Computed values

Compound; Symmetry; Method; Result
TlCu(SO4)(OH); P21/m; r²SCAN+rVV10; "DOS effective mass m_d* of the conduction band 11 m_e; 300 K effective density of conduction-band states N_C 9.6e+20 cm⁻³; spacing of the two lowest conduction bands in the spin channel of the CBM 0.12 eV; hole effective mass parallel to the layers 42 m_e; hole density-of-states effective mass 20 m_e; effective valence band density of states (300 K) 2.3e+21 cm⁻³"
CsHoSnCl6; P312; r²SCAN+rVV10; "DOS effective mass m_d* of the conduction band 3.3 m_e; 300 K effective density of conduction-band states N_C 1.5e+20 cm⁻³; E_CB2 − E_CB1 0.09 eV; effective mass of a hole (m*_h) 9.4 m_e; hole density-of-states effective mass 10 m_e; effective valence band density of states (300 K) 8.1e+20 cm⁻³"
MgPuO4; P21/c; r2SCAN meta-GGA; "DOS effective mass m_d* of the conduction band 4.4 m_e; 300 K effective density of conduction-band states N_C 2.3e+20 cm⁻³; spacing of the two lowest conduction bands in the spin channel of the CBM 0.09 eV; separation between E_c↑ and E_c↓ 0.83 eV; effective mass of a hole (m*_h) 4.6 m_e; hole density-of-states effective mass 3.1 m_e"
C10H18N2O3; P21; r²SCAN+rVV10; "DOS effective mass m_d* of the conduction band 13 m_e; 300 K effective density of conduction-band states N_C 1.1e+21 cm⁻³; E_CB2 − E_CB1 0.00 eV; effective mass of a hole (m*_h) 8.4 m_e; hole density-of-states effective mass 11 m_e; effective valence band density of states (300 K) 9.6e+20 cm⁻³"
SrVSbO6; P-31c; r2SCAN meta-GGA; "DOS effective mass m_d* of the conduction band 1.9 m_e; 300 K effective density of conduction-band states N_C 6.6e+19 cm⁻³; E_CB2 − E_CB1 0.00 eV; effective mass of a hole (m*_h) 8.1 m_e; hole density-of-states effective mass 21 m_e; effective valence band density of states (300 K) 2.5e+21 cm⁻³"
Na2ScInO4; P2/m; r2SCAN meta-GGA; "DOS effective mass m_d* of the conduction band 0.38 m_e; 300 K effective density of conduction-band states N_C 6e+18 cm⁻³; E_CB2 − E_CB1 1.36 eV; effective mass of a hole (m*_h) 1.8 m_e; hole density-of-states effective mass 3.7 m_e; effective valence band density of states (300 K) 1.8e+20 cm⁻³"
ZnInGaS4; I-4; r2SCAN meta-GGA; "DOS effective mass m_d* of the conduction band 0.24 m_e; 300 K effective density of conduction-band states N_C 3e+18 cm⁻³; E_CB2 − E_CB1 1.29 eV; effective mass of a hole (m*_h) 1.2 m_e; hole density-of-states effective mass 3.8 m_e; effective valence band density of states (300 K) 1.9e+20 cm⁻³"
C6H18I2N2; P21/c; r²SCAN+rVV10; "DOS effective mass m_d* of the conduction band 1.0 m_e; 300 K effective density of conduction-band states N_C 2.6e+19 cm⁻³; E_CB2 − E_CB1 0.03 eV; effective mass of a hole (m*_h) 2.9 m_e; hole density-of-states effective mass 4.6 m_e; effective valence band density of states (300 K) 2.5e+20 cm⁻³"
Zn7Sb2O12; C2/c; r2SCAN meta-GGA; "DOS effective mass m_d* of the conduction band 0.26 m_e; 300 K effective density of conduction-band states N_C 3.4e+18 cm⁻³; E_CB2 − E_CB1 1.60 eV; effective mass of a hole (m*_h) 3.6 m_e; hole density-of-states effective mass 5.7 m_e; effective valence band density of states (300 K) 3.4e+20 cm⁻³"
Na4NiRhO6; C2; r²SCAN+U; "DOS effective mass m_d* of the conduction band 4.6 m_e; 300 K effective density of conduction-band states N_C 2.5e+20 cm⁻³; spacing of the two lowest conduction bands in the spin channel of the CBM 0.19 eV; separation between E_c↑ and E_c↓ 2.11 eV; effective mass of a hole (m*_h) 5.8 m_e; hole density-of-states effective mass 6.9 m_e"
Ra2CuPoO6; I4/mmm; r2SCAN meta-GGA; "DOS effective mass m_d* of the conduction band 0.67 m_e; 300 K effective density of conduction-band states N_C 1.4e+19 cm⁻³; spacing of the two lowest conduction bands in the spin channel of the CBM 0.86 eV; effective mass of a hole (m*_h) 1.3 m_e; hole density-of-states effective mass 2.1 m_e; effective valence band density of states (300 K) 7.6e+19 cm⁻³"
KTlPdBr4; Pmmm; r²SCAN+rVV10; "DOS effective mass m_d* of the conduction band 1.1 m_e; 300 K effective density of conduction-band states N_C 2.7e+19 cm⁻³; E_CB2 − E_CB1 3.45 eV; effective mass of a hole (m*_h) 1.9 m_e; hole density-of-states effective mass 3.4 m_e; effective valence band density of states (300 K) 1.6e+20 cm⁻³"